crystal  symmetry  functional  result
Ca$_{6}$CuAg$_{3}$  P2$_{1}$/m, #11  r2SCAN meta-GGA  electrons per atom (filled shells, Cu 3d) 9.9; band centre from the Fermi level (filled shells, Cu 3d) -2.87 eV; electrons per atom (filled shells, Ag 4d) 9.9; band centre from the Fermi level (filled shells, Ag 4d) -5.18 eV
HfFeIr$_{4}$Zn$_{2}$  P4/mmm, #123  r2SCAN meta-GGA  electrons per atom (filled shells, Hf 5d) 3.2; band centre from the Fermi level (filled shells, Hf 5d) -3.46 eV; electrons per atom (filled shells, Fe 3d) 6.4; band centre from the Fermi level (filled shells, Fe 3d) -3.82 eV; electrons per atom (filled shells, Ir 5d) 8.2; band centre from the Fermi level (filled shells, Ir 5d) -2.90 eV